Calculated properties

crystal	space group	case	functional	remark	result
ScHf3Co8	R3m	-	MACE-MPA-0 (machine-learned potential)	-	formation enthalpy -0.4 eV atom⁻¹
Nb2O3	R-3c	(01-12) surface	DFT-r2SCAN	-	electron work function 3.4 eV
Ti3Co4Zn	R-3m	-	DFT-r2SCAN	-	m(Zn) -0.05 μB
Ag2Ga2S3Te	C2	(010) biaxial strain, ε = -0.75%	DFT-PBEsol	without LO-TO splitting	highest-frequency Γ mode without LO–TO splitting 340 cm^-1
ZnSe	-	conduction electrons	r2SCAN + SOC	-	maximum power factor divided by relaxation time at room temperature 1.4 ×10¹⁰ W/(m K² s); maximum power factor divided by relaxation time at 600 K 3.9 ×10¹⁰ W/(m K² s); maximum power factor divided by relaxation time at 900 K 6.9 ×10¹⁰ W/(m K² s)
Sr2PtAgIn4	Amm2	-	DFT-r2SCAN	-	perceptual lightness L* 79; CIELAB a* 1; b* (CIELAB color) -1; C*ab 1
Hf2AgAu3	P4mm	-	DFT-r2SCAN	-	asymmetry parameter η of the Ag EFG tensor 0.00
Tl3LaNp2Se6	C2/m	-	r2SCAN+rVV10	-	μ0M 0.25 T
MgRhPt2B	P4/mmm	-	DFT-r2SCAN	-	4d orbital population per Rh atom (occupied states) 8.5; Rh 4d-band center vs. EF (occupied states) -2.44 eV; 5d orbital population per Pt atom (occupied states) 9.0; Pt 5d-band center vs. EF (occupied states) -3.69 eV; 2p orbital population per B atom (occupied states) 2.6; B 2p-band center vs. EF (occupied states) -5.50 eV
Sr3Cu2Sn7	Cmmm	-	DFT-r2SCAN	-	worst-axis ρ0λ 44.2 ×10⁻¹⁶ Ω m²
monoclinic GaAlO3	C2/m	O vacancy, site 4i at 0.5 0 0.24	r2SCAN with HSE06 band edges	further charges may be stable	(2+/0) defect level above the top of the valence band 1.89 eV; (2+/0) defect level below the bottom of the conduction band 3.25 eV
Cd2Zn5S6Se	R3m	neutral Zn on the Cd site (next to 4 S), 42-site supercell, all Δμ = 0 relative to the elemental phases	r2SCAN+rVV10	-	formation enthalpy -0.5 eV
InIrO4	P21/c	at 600 K	DFT-r2SCAN	-	median mean free path (MFP) of heat-conducting phonons 21 nm; median group speed of heat-conducting phonon modes 3.0 km s⁻¹; median heat-carrier lifetime 6.4 ps
KYTe4	P4/nbm	-	r2SCAN+rVV10	-	formation enthalpy -1.1 eV atom⁻¹
Sr3TeS2	Immm	S on the Te site, in the growth environment that most promotes this defect	r2SCAN+rVV10 with HSE06 band edges	Its formation energy is below zero at every Fermi level, so either the crystal takes up this defect in bulk, or a competing phase that would limit it isn't listed	formation energy (charge 0, Fermi level at VBM) -0.14 eV
C22H18O6	C2	-	DFT-HSE06	-	calculated energy band gap 3.2 eV
MgSc2Hf	R-3m	(10-10) face, 3.7 Å thick	DFT (LDA)	doubtful: a label or description may not fit the structure that was computed	density of states within about 0.2 eV of the Fermi energy 1.747 states/eV per atom
La3Y13O24	C2	-	DFT-r2SCAN	without LO-TO splitting	highest-frequency Γ mode without LO–TO splitting 582 cm^-1
hexagonal ruthenium (0001)/ζ-Fe2N-type ditungsten carbide (010) stack	-	-	r2SCAN+rVV10	-	ideal work of separation (W_sep) 5.52 J m⁻²; shortest interatomic distance across the interface 2.08 Å; ΔΦ (Ru relative to W2C) 0.43 eV
β-Al2TiO5	-	Tb atom occupying a Ti lattice site, in the growth environment that most promotes this defect	r2SCAN with HSE06 band edges	further charges may be stable	formation energy (charge +3, Fermi level at VBM) 0.10 eV; formation energy (charge +1, Fermi level at VBM) 2.88 eV; formation energy (charge 0, Fermi level at VBM) 3.67 eV; formation energy (charge -1, Fermi level at VBM) 5.10 eV
Y3Mg3Ir2Ag	P-62m	-	DFT-r2SCAN	-	real relative permittivity (n² − k²) at 633 nm -4.6; dielectric loss factor ε″ at 633 nm wavelength 18
Bi5CuS8	C2	-	GW (G₀W₀@HSE06)	-	quasiparticle renormalization factor Z at the VBM 0.74; quasi-particle pole strength at the conduction band bottom 0.80
half-Heusler MgCuBi	-	-	DFT-r2SCAN	-	compression modulus 64 GPa
ordered In0.125Al0.875N	Cm	N vacancy, on the 4b lattice site at 0.03, 0.27, 0.19	r2SCAN with HSE06 band edges	further charges may be stable	E_ZPL (hole capture, initial charge 0) 3.78 eV; dFC (hole capture, initial charge state 0) 0.70 eV; mean phonon energy ħω for hole capture at q = 0 65 meV; S (Huang–Rhys, lower bound) for h⁺ capture at q = 0 10.7; classical activation energy for non-radiative capture of a hole by the defect with charge 0 3.40 eV; luminescence peak if a centre of charge 0 captures a hole radiatively 3.08 eV
BaMn2Ge2	I4/mmm	alternating spin-up and spin-down (001) planes	rVV10	doubtful: it includes the strain energy of another functional's geometry	energy referenced to the solution from a ferromagnetic initial guess -12.62 meV per Mn atom
CaMg2As2	P-3m1	conduction electrons	HSE06 + SOC	-	S at carrier concentration 1e+18 cm⁻³ and T = 600 K -633 uV/K; S at carrier concentration 1e+19 cm⁻³ and T = 600 K -435 uV/K; S at carrier concentration 1e+20 cm⁻³ and T = 600 K -240 uV/K; S at carrier concentration 1e+21 cm⁻³ and T = 600 K -76 uV/K
Ag4AuAl	Cmmm	-	DFT-r2SCAN	-	N(EF) with SOC 0.27 per eV per atom
orthorhombic silver copper sulfide (010)/cubic gallium arsenide (100) stack	-	-	r2SCAN+rVV10	-	shortest interatomic distance across the interface 2.32 Å
LaCeSbO2	I4mm	-	DFT-r2SCAN	-	calculated band gap with SOC 0.00 eV
C4H7CdN3O6S	P-1	-	r2SCAN+rVV10	-	elastic constant C11 52.0 GPa; elastic constant C12 19.5 GPa; elastic constant C13 20.3 GPa; elastic constant C22 38.5 GPa; elastic constant C23 22.1 GPa; elastic constant C33 35.8 GPa
Co3Pt4Cu	P4/mmm	-	DFT-r2SCAN	-	compression modulus 225 GPa
Na4Sc3PaTe8	R-3m	-	r2SCAN+rVV10	-	formation enthalpy -1.3 eV atom⁻¹